When HfTaB2 [Amm2, No. 38] is calculated with r²SCAN, the ⟨V_Bader⟩(Hf) is 12.4 Å3, the ⟨V_Bader⟩(Ta) is 14.7 Å3 and the ⟨V_Bader⟩(B) is 10.5 Å3.
When BaSn3Sb2 [C2/m, No. 12] is calculated with r²SCAN+rVV10, the ⟨V_Bader⟩(Ba) is 29.3 Å3, the ⟨V_Bader⟩(Sn) is 28.8 Å3 and the ⟨V_Bader⟩(Sb) is 38.0 Å3.
When La2Pd3PtP4 [P-4m2] is calculated with r²SCAN, the ⟨V_Bader⟩(La) is 20.3 Å3, the ⟨V_Bader⟩(Pd) is 17.2 Å3, the ⟨V_Bader⟩(Pt) is 20.2 Å3 and the ⟨V_Bader⟩(P) is 17.0 Å3.
When C9H11AlN2 [C2/m] is calculated with r²SCAN+rVV10, the ⟨V_Bader⟩(N) is 13.8 Å3, the ⟨V_Bader⟩(H) is 7.1 Å3, the ⟨V_Bader⟩(Al) is 4.5 Å3 and the ⟨V_Bader⟩(C) is 12.1 Å3.
When CuCoS4 [P2/m] is calculated with r²SCAN, the ⟨V_Bader⟩(Cu) is 10.7 Å3, the ⟨V_Bader⟩(Co) is 10.0 Å3 and the ⟨V_Bader⟩(S) is 18.0 Å3.
We ran r²SCAN on CaCdPb [P-62m, No. 189] and found that its ⟨V_Bader⟩(Ca) is 15.9 Å3, its ⟨V_Bader⟩(Cd) is 27.1 Å3 and its ⟨V_Bader⟩(Pb) is 40.2 Å3.
We ran r²SCAN on Cr2CoNi [Pmmm, No. 47] and found that its ⟨V_Bader⟩(Cr) is 10.4 Å3, its ⟨V_Bader⟩(Co) is 12.4 Å3 and its ⟨V_Bader⟩(Ni) is 12.6 Å3.
When Mg2ZrAu3 [P4/mmm] is calculated with r²SCAN, the ⟨V_Bader⟩(Mg) is 5.7 Å3, the ⟨V_Bader⟩(Zr) is 14.6 Å3 and the ⟨V_Bader⟩(Au) is 27.9 Å3.
When Sr2Rh5Ga4 [Fmmm] is calculated with r²SCAN, the ⟨V_Bader⟩(Sr) is 18.7 Å3, the ⟨V_Bader⟩(Rh) is 21.8 Å3 and the ⟨V_Bader⟩(Ga) is 15.5 Å3.
We ran r²SCAN+rVV10 on Bi2SeCl2 [C2/m, No. 12] and found that its ⟨V_Bader⟩(Bi) is 27.7 Å3, its ⟨V_Bader⟩(Se) is 29.6 Å3 and its ⟨V_Bader⟩(Cl) is 31.5 Å3.
We ran r²SCAN on Sr6Ca12Mg [R-3, No. 148] and found that its ⟨V_Bader⟩(Sr) is 34.5 Å3, its ⟨V_Bader⟩(Ca) is 47.8 Å3 and its ⟨V_Bader⟩(Mg) is 86.5 Å3.
When V3Rh4Zn [Pmma, No. 51] is calculated with r²SCAN, the ⟨V_Bader⟩(V) is 9.7 Å3, the ⟨V_Bader⟩(Rh) is 16.9 Å3 and the ⟨V_Bader⟩(Zn) is 11.1 Å3.
We ran r²SCAN on SrAgSn4 [P21/m, No. 11] and found that its ⟨V_Bader⟩(Sr) is 20.9 Å3, its ⟨V_Bader⟩(Ag) is 22.0 Å3 and its ⟨V_Bader⟩(Sn) is 30.3 Å3.
We ran r²SCAN on YMn2S4 [P-1] and found that its ⟨V_Bader⟩(Y) is 14.0 Å3, its ⟨V_Bader⟩(Mn) is 12.7 Å3 and its ⟨V_Bader⟩(S) is 28.2 Å3.
We ran r²SCAN+rVV10 on KAgTeI6 [P312, No. 149] and found that its ⟨V_Bader⟩(K) is 22.7 Å3, its ⟨V_Bader⟩(Ag) is 20.7 Å3, its ⟨V_Bader⟩(Te) is 23.5 Å3 and its ⟨V_Bader⟩(I) is 50.7 Å3.
We ran r²SCAN on Mn4Pd5Pt4 [I4/m, No. 87] and found that its ⟨V_Bader⟩(Mn) is 10.5 Å3, its ⟨V_Bader⟩(Pd) is 15.9 Å3 and its ⟨V_Bader⟩(Pt) is 17.9 Å3.
When Pb2Np3S8 [C2/m, No. 12] is calculated with r²SCAN+rVV10, the ⟨V_Bader⟩(Pb) is 27.0 Å3, the ⟨V_Bader⟩(Np) is 19.2 Å3 and the ⟨V_Bader⟩(S) is 31.9 Å3.
When ScZr5Ga3 [P63/mcm, No. 193] is calculated with r²SCAN, the ⟨V_Bader⟩(Sc) is 13.5 Å3, the ⟨V_Bader⟩(Zr) is 18.2 Å3 and the ⟨V_Bader⟩(Ga) is 25.1 Å3.
When YRh2In [P4/mmm, No. 123] is calculated with r²SCAN, the ⟨V_Bader⟩(Y) is 13.3 Å3, the ⟨V_Bader⟩(Rh) is 20.4 Å3 and the ⟨V_Bader⟩(In) is 17.4 Å3.
We ran r²SCAN+rVV10 on Ca3Y4Se8 [C2/m, No. 12] and found that its ⟨V_Bader⟩(Ca) is 13.4 Å3, its ⟨V_Bader⟩(Y) is 15.8 Å3 and its ⟨V_Bader⟩(Se) is 35.5 Å3.
When La2NiIr4P3 [P-4m2] is calculated with r²SCAN, the ⟨V_Bader⟩(La) is 18.8 Å3, the ⟨V_Bader⟩(Ni) is 11.4 Å3, the ⟨V_Bader⟩(Ir) is 19.1 Å3 and the ⟨V_Bader⟩(P) is 14.5 Å3.
When C14H8Ag2N8 [P-1, No. 2] is calculated with r²SCAN+rVV10, the ⟨V_Bader⟩(Ag) is 20.5 Å3, the ⟨V_Bader⟩(C) is 9.1 Å3, the ⟨V_Bader⟩(N) is 16.3 Å3 and the ⟨V_Bader⟩(H) is 5.5 Å3.
We ran r²SCAN+U+rVV10 on Mn2GeCl6 [C2/m, No. 12] and found that its ⟨V_Bader⟩(Mn) is 11.2 Å3, its ⟨V_Bader⟩(Ge) is 16.3 Å3 and its ⟨V_Bader⟩(Cl) is 29.6 Å3.
We ran r²SCAN on Sc8NiAu2 [C2/m, No. 12] and found that its ⟨V_Bader⟩(Sc) is 14.2 Å3, its ⟨V_Bader⟩(Ni) is 38.0 Å3 and its ⟨V_Bader⟩(Au) is 39.6 Å3.